Simulation summary

r²SCAN+D3(BJ) predicts that a (110)-oriented surface of CaZr₄Zn₅ (#123) (9.5 Å film) has a theoretical bandgap energy of 0.0 eV.
DFT (r2SCAN) predicts that Ca₆HfO₈ (#225) has a pressure derivative of the band gap of 1.3 meV/GPa, a theoretical volume deformation potential of the band gap aV of -0.14 eV, a theoretical slope of the minimum direct gap vs. ln(V/V0) of -0.14 eV and an inverse volume compressibility of 109 GPa.
DFT (r2SCAN) gives Ta4NbMn (P4/mmm) an ε″ (interband, 3 eV) of 19 and an ε″ (interband, 5 eV) of 15.
r²SCAN+rVV10 with HSE06 band edges predicts that a rubidium vacancy in RbKS (#62) (remark: further charges may be stable) has a (0/-) level relative to the valence band maximum of 0.93 eV and a (0/-) level's depth below the conduction band minimum of 2.48 eV.
r²SCAN+rVV10 gives B1 CaTe a formation enthalpy of -1.9 eV/atom. In the lab, it shows a formation enthalpy of -65 kcal/mol, or -1.41 eV/atom (NaCl type, 298 K).
r²SCAN with HSE06's shift gives amorphous Ta52La25Nb23 oxide (remark: a learned potential made the glass) a theoretical E_Tauc of 4.52 eV and a n at 633 nm of 2.094.
hybrid DFT (HSE06) gives LaYGaAl (F-43m) a cell volume per atom of 25 A^3/atom.
HSE06 + spin-orbit coupling gives free holes in Ba₂LaTaO₆ (#12) a Seebeck coefficient at 900 K and a carrier concentration of 1e+18 cm⁻³ of 871 uV/K, a Seebeck coefficient at 900 K and a carrier concentration of 1e+19 cm⁻³ of 673 uV/K, a Seebeck coefficient at 900 K and a carrier concentration of 1e+20 cm⁻³ of 475 uV/K and a Seebeck coefficient at 900 K and a carrier concentration of 1e+21 cm⁻³ of 278 uV/K.